RbZr₄S₈ [R3̄m, #166] was studied in r2SCAN, where its magnetic moment per formula unit equals 0.00 μB.

Al₅Cr₃O₁₂ [P321, #150] was studied in r2SCAN+U, where its magnetic moment per formula unit equals 0.00 μB.

Pd₂SeS [P4₂/mcm, #132] was studied in r2SCAN+rVV10, where its magnetic moment per formula unit equals 0.00 μB.

Na₂Ba₂V₃F₁₂ [R3, #146] was studied in r2SCAN+U (remark: the magnetic order is undecided), where its magnetic moment per formula unit equals 3.00 μB.

Within r2SCAN, henmilite Ca₂Cu[B(OH)₄]₂(OH)₄ [P1̄, #2] is found to have a magnetic moment per formula unit of 1.00 μB.

Li₃Ti₃Cl₁₄ [P1, #1] was studied in r2SCAN+rVV10 (remark: the magnetic order is undecided), where its magnetic moment per formula unit equals 1.0 μB.

Within r2SCAN+U, chalcomenite (CuSeO₃·2H₂O) is found to have a magnetic moment per formula unit of 0.00 μB.

Within r2SCAN, Co₂InSe₄ [Pmn2₁, #31] is found to have a magnetic moment per formula unit of 0.00 μB.

Within r2SCAN, SbTiO₃ [R3m, #160] (remark: another spin order may be lower) is found to have a magnetic moment per formula unit of 1.0 μB.

Within r2SCAN, Cu₂AgF₄ [Cmmm, #65] (remark: another spin order may be lower) is found to have a magnetic moment per formula unit of 1.00 μB.

Within r2SCAN, CoPtNi₄ [Pm, #6] (remark: another spin order may be lower) is found to have a magnetic moment per formula unit of 5.33 μB.

Mg₇Hg₈SnSi₁₆As₃₂ [I4̄, #82] was studied in HSEsol, where its magnetic moment per formula unit equals 0.00 μB.

Within PBEsol, TaV₂Mo₂C₃ [I4/mmm, #139] is found to have a magnetic moment per formula unit of 0.00 μB.

TiPd3Zn2 [P4/mmm] was studied in optB86b-vdW+SOC, where its magnetic moment per formula unit equals 0.38 μB.

Within HSE06, wurtz-stannite Ag₂ZnSiS₄ is found to have a magnetic moment per formula unit of 0.00 μB.

Within r2SCAN, Y₂Fe [C2/m, #12] is found to have a magnetic moment per formula unit of 0.00 μB.

Within r2SCAN+rVV10, KBaRh₃PtBi₄ [P1, #1] is found to have a magnetic moment per formula unit of 0.00 μB.

Within r2SCAN, Fe₅Co₈Al₃ [Pm3̄m, #221] is found to have a magnetic moment per formula unit of 25.00 μB.

Within r2SCAN+rVV10, CdZnPBr [Pna2₁, #33] is found to have a magnetic moment per formula unit of 0.00 μB.

Hf₃Os₂CuBe [I4mm, #107] was studied in r2SCAN, where its magnetic moment per formula unit equals 0.00 μB.

Within r2SCAN+rVV10, CaZnBi2 [P4/nmm] is found to have a magnetic moment per formula unit of 0.00 μB.

Ca7Mn16SiAs16 [Cm] was studied in r2SCAN, where its magnetic moment per formula unit equals 0.00 μB.

Hf₂ZrCo₃ [P4/mmm, #123] was studied in PBEsol+SOC (remark: doubtful), where its magnetic moment per formula unit equals 1.35 μB.

NiGeF₆ [R3̄, #148] was studied in PBEsol (remark: other calculations of this phase find no net moment), where its magnetic moment per formula unit equals 2.0 μB.

PbTi₂O₆ [Pbcn, #60] was studied in r2SCANh, where its magnetic moment per formula unit equals 0.00 μB.

Within r2SCAN+rVV10, chalcopyrite CuGaS₂ is found to have a magnetic moment per formula unit of 0.00 μB.

Within PBEsol+U+SOC, Nd₃PbN [Pm3̄m, #221] (remark: other calculations of this phase find no net moment) is found to have a magnetic moment per formula unit of 9.36 μB.

Within r2SCAN, LiYPd [P6̄2m, #189] is found to have a magnetic moment per formula unit of 0.00 μB.

ScCrTa₂O₈ [Imm2, #44] was studied in HSE06, where its magnetic moment per formula unit equals 0.00 μB.

Within PBEsol, LaNiO₃ [P4/mbm, #127] is found to have a magnetic moment per formula unit of 0.33 μB.

Within r2SCAN, Zr₂CTe [P6₃/mmc, #194] is found to have a magnetic moment per formula unit of 0.00 μB.

HfNi₃ [R3̄m, #166] was studied in r2SCAN, where its magnetic moment per formula unit equals 0.00 μB.